First-principles data

Crystal	Space group	System	Method	Density of states within about 0.2 eV of the Fermi level [states/eV per atom]
MoIr5	C2/m	(010) surface, 5.8 Å film	r2SCAN meta-GGA	1.116